Calculated properties

| formula | symmetry | case | method | remark | result |
|---|---|---|---|---|---|
| chalcopyrite AlAgS₂ | - | samarium-for-silver substitution | HSE06 | 4f levels left out | (+/2+) charge transition level above the VBM 2.19 eV; (+/2+) charge transition level below the CBM 0.97 eV; (0/+) charge transition level above the VBM 2.77 eV; donor ionization energy (0/+) 0.39 eV |
| GeSb₄S₇ | P2₁/m | fluorine-for-sulfur substitution, 2e site (0.39, 0.25, 0.04) | r2SCAN+rVV10 with HSE06 band edges | - | (-/+) charge transition level above the VBM 1.38 eV; (-/+) charge transition level below the CBM 0.25 eV |
| HfZrO4 | Pc | Mg on Hf's site next to Sr on Hf's site, an ordered alloy | PBE0 | the host may rearrange around Mg_Hf–Sr_Hf(+2); the host may rearrange around Mg_Hf–Sr_Hf(+1) | (+/2+) charge transition level above the VBM 0.86 eV |
| La2O2Se | P-3m1 | Mg on La's site | DD-RSH-CAM | further charges may be stable | acceptor ionization energy (-/0) 0.67 eV; (-/0) charge transition level below the CBM 3.26 eV |